Mn2Co5SnB2 in P4/mbm; r2SCAN+SOC; Sn orbital moment for magnetization along the a axis 0.001 μ_B
BaCu2HfS4 in I222, +1.2% uniaxial strain along [100]; HSE06 hybrid DFT; calculated band-gap energy 2.33 eV
Y3AgAu2Zn2In in Amm2; r2SCAN meta-GGA; 4d-projected local density of states at the Fermi level per eV per yttrium atom 1.04; 4d-projected local density of states at the Fermi level per eV per silver atom 0.045; 5d-projected local density of states at the Fermi level per eV per gold atom 0.064; 3d-projected local density of states at the Fermi level per eV per zinc atom 0.008; 5s-projected local density of states at the Fermi level per eV per indium atom 0.049; 5p-projected local density of states at the Fermi level per eV per indium atom 0.59
TaNb4Ir5 in P4/mmm; r2SCAN meta-GGA; mean Bader basin volume V_Bader of Ta 12.6 Å3; mean Bader basin volume V_Bader of Nb 12.7 Å3; mean Bader basin volume V_Bader of Ir 19.0 Å3
Sr3P2 in I-42d; r2SCAN+rVV10; lattice thermal conductivity along the a axis at 300 K from the Boltzmann transport equation with r2SCAN 1.34 W/(m·K); κ_ph(300 K) parallel to b from the Peierls–Boltzmann equation at the r²SCAN level 1.34 W/(m·K); lattice thermal conductivity along [001] at 300 K obtained by solving the BTE with r2SCAN force constants 1.39 W/(m·K); r2SCAN BTE mean free path Λ_50 at 50% thermal conductivity accumulation at 300 K 35.9 nm; Tr(κ_L)/3 of the isotopically pure material at 300 K (BTE, r2SCAN functional) 1.35 W/(m·K); four-phonon scattering fraction for heat-carrying modes at 300 K from the Boltzmann transport equation with r2SCAN 7.0 %
CrSbO2F6 in P-1; HSE06 hybrid DFT; maximum absolute local magnetic moment on Cr (atomic-sphere integration) 0.82 μ_B
Ta6RhSn in Pm-3; r2SCAN meta-GGA; imaginary part of the interband dielectric function at 3 eV 17; imaginary part of the interband dielectric function at 5 eV 12
HfZrO4 in Pc, substitutional Y impurity at the Zr site, ordered arrangement of the alloy atoms; HSE06 hybrid DFT (remark: shallow levels aren't counted); lowest charge at which the defect is stable -1 e